Calculated properties

Formula	Symmetry	Case	Functional	Result
orthorhombic MgSiAsP	No. 24	-	r2SCAN+rVV10	computed minimum direct energy gap 1.48 eV
monoclinic GaS	No. 12	at 300 K	r2SCAN+rVV10	3rd-order/2nd-order force ratio in percent for thermal displacements with classical statistics 17; percentage of the inverse lifetime of heat-carrying phonons due to four-phonon collisions 9; percentage contribution of tunneling to thermal conductivity 1